Crystal; Symmetry; Method; Remark; Magnetic moment per formula unit [μB]
GeAsH; P3m1; r2SCAN+rVV10; -; 0.00
orthorhombic CoSeCl; Pmmn, #59; r2SCAN+rVV10; the magnetic order is undecided; 0.00
NbSeS; P321; r2SCAN+rVV10; the magnetic order is undecided; 0.84
orthorhombic aluminum chloride oxide (AlOCl); Pca21, #29; r2SCAN+D4; -; 0.00
monoclinic aluminum monophosphide (AlP); P2/m, #10; r²SCAN; -; 0.00
orthorhombic Cu2Fe2La3Si4; Immm, #71; r²SCAN; -; 0.00
tetragonal AuAgBr4; I4/mcm, #140; r2SCAN+rVV10; -; 0.00
orthorhombic SnCdAsP; I212121, #24; HSE06+D3; -; 0.00
Ca10Mn2N7; P-3m1; r²SCAN; -; 0.00
rhombohedral caesium hexachloroniobate(V) (CsNbCl6); R-3m, #166; r2SCAN+rVV10; -; 0.00
monoclinic Cr3Co2O12; P21/c, #14; r²SCAN; -; 0.00
orthorhombic AgPS; Pnma, #62; r2SCAN+rVV10; -; 0.00